[r2SCAN] hexagonal ScHf2Zn6 (space group No. 191): ε_1 at 633 nm = -3.1, imaginary part of the dielectric function at 633 nm = 14
[r2SCAN] Sr4CdZn (space group P4/mmm): ε_1 at 633 nm = -10, imaginary part of the dielectric function at 633 nm = 6.8